DFT results

monoclinic Br$_{12}$Ca$_{5}$Pb (C2/m); r2SCAN+rVV10; valence-band density-of-states effective mass 3.9 m0; valence band effective density of states N$_{v}$ at room temperature 1.9e+20 cm^-3; energy separation ΔE to the next valence band 0.26 eV
monoclinic ClHZn (P2$_{1}$/c); r2SCAN+rVV10; valence-band density-of-states effective mass 3.0 m0; valence band effective density of states N$_{v}$ at room temperature 1.3e+20 cm^-3; energy separation ΔE to the next valence band 0.31 eV
monoclinic CrGeLiS$_{3}$ (P2$_{1}$/m); r2SCAN+rVV10; valence-band density-of-states effective mass 2.6 m0; valence band effective density of states N$_{v}$ at room temperature 1.1e+20 cm^-3; energy separation to the next valence band of the same spin 0.14 eV